Simulation summary

* brownmillerite Al2Ca2O5, free carriers (electrons): HSE06+SOC S (600 K, doping 1e+18 cm⁻³) -487 uV/K, S (600 K, doping 1e+19 cm⁻³) -292 uV/K, S (600 K, doping 1e+20 cm⁻³) -120 uV/K
* monoclinic KLaO3Pd (space group C2/m, No. 12), free carriers (electrons): HSE06+SOC S (600 K, doping 1e+18 cm⁻³) -654 uV/K, S (600 K, doping 1e+19 cm⁻³) -456 uV/K, S (600 K, doping 1e+20 cm⁻³) -261 uV/K, S (600 K, doping 1e+21 cm⁻³) -90 uV/K
* low-temperature argyrodite AsILi6S5, free carriers (electrons): HSE06+SOC S (600 K, doping 1e+18 cm⁻³) -445 uV/K, S (600 K, doping 1e+19 cm⁻³) -252 uV/K
* orthorhombic BaPb (space group Cmcm, No. 63), free carriers (electrons): HSE06+SOC S (600 K, doping 1e+18 cm⁻³) -12 uV/K, S (600 K, doping 1e+19 cm⁻³) -12 uV/K, S (600 K, doping 1e+20 cm⁻³) -12 uV/K, S (600 K, doping 1e+21 cm⁻³) -21 uV/K
* monoclinic LaS6Sc3 (space group P21/m, No. 11), free holes: r²SCAN+SOC (remark: The undoped crystal's own electrons and holes change the coefficient by 10 μV/K or more up to 10¹⁸ per cm³ at 900 K, and the second set's often at heavier doping and lower temperature too. Those values hang on the gap, and on giving electrons and holes the same relaxation time. r2SCAN usually makes a gap too narrow. HSE06 gives these bands a gap of 1.45 eV) S (600 K, doping 1e+18 cm⁻³) 536 uV/K, S (600 K, doping 1e+19 cm⁻³) 339 uV/K, S (600 K, doping 1e+20 cm⁻³) 155 uV/K, S (600 K, doping 1e+21 cm⁻³) 27 uV/K
* monoclinic ordered Mg0.5Zn0.5Se (space group Cm, No. 8), free carriers (electrons): HSE06+SOC S (600 K, doping 1e+18 cm⁻³) -361 uV/K, S (600 K, doping 1e+19 cm⁻³) -176 uV/K, S (600 K, doping 1e+20 cm⁻³) -53 uV/K
* Ca3P4 (space group Fdd2), holes: HSE06+SOC S (600 K, doping 1e+18 cm⁻³) 722 uV/K, S (600 K, doping 1e+19 cm⁻³) 524 uV/K, S (600 K, doping 1e+20 cm⁻³) 326 uV/K, S (600 K, doping 1e+21 cm⁻³) 132 uV/K
* rhombohedral CdCs2O6Se2 (space group R-3m, No. 166), free carriers (electrons): HSE06+SOC S (600 K, doping 1e+18 cm⁻³) -555 uV/K, S (600 K, doping 1e+19 cm⁻³) -358 uV/K, S (600 K, doping 1e+20 cm⁻³) -173 uV/K, S (600 K, doping 1e+21 cm⁻³) -46 uV/K
* Ca3ZnO4 (space group Cmmm), holes: HSE06+SOC S (600 K, doping 1e+18 cm⁻³) 832 uV/K, S (600 K, doping 1e+19 cm⁻³) 634 uV/K, S (600 K, doping 1e+20 cm⁻³) 437 uV/K, S (600 K, doping 1e+21 cm⁻³) 250 uV/K
* Bi2Ge3S6 (space group C2/m), electrons: r²SCAN+SOC (remark: The undoped crystal's own electrons and holes change the coefficient by 10 μV/K or more up to 10¹⁸ per cm³ at 300 K, up to 10¹⁹ at 600 K and up to 10²⁰ at 900 K, and the second set's often at heavier doping and lower temperature too. Those values hang on the gap, and on giving electrons and holes the same relaxation time. r2SCAN usually makes a gap too narrow. HSE06 gives these bands a gap of 0.38 eV) S (600 K, doping 1e+18 cm⁻³) -77 uV/K, S (600 K, doping 1e+19 cm⁻³) -166 uV/K, S (600 K, doping 1e+20 cm⁻³) -106 uV/K, S (600 K, doping 1e+21 cm⁻³) -65 uV/K
* orthorhombic Na2S (space group Pnma, No. 62), free holes: HSE06+SOC S (600 K, doping 1e+18 cm⁻³) 766 uV/K, S (600 K, doping 1e+19 cm⁻³) 568 uV/K, S (600 K, doping 1e+20 cm⁻³) 374 uV/K, S (600 K, doping 1e+21 cm⁻³) 199 uV/K
* BaIn2O4 (space group P21/c), holes: HSE06 hybrid DFT S (600 K, doping 1e+18 cm⁻³) 686 uV/K, S (600 K, doping 1e+19 cm⁻³) 488 uV/K, S (600 K, doping 1e+20 cm⁻³) 288 uV/K, S (600 K, doping 1e+21 cm⁻³) 76 uV/K